Simulation summary

formula & symmetry & functional & result \\
\hline
Sr$_{2}$NCl & R$\bar{3}$m & PET-OMat-S+D3(BJ) (machine-learned potential) & volume of the unit cell (hexagonal axes) 272.3 Å³; number of atoms in the cell 12 \\
CaMg$_{2}$Sb$_{2}$ & P$\bar{3}$m1 & DFT-PBE & unit cell volume 144.4 Å³; number of formula units Z 1 \\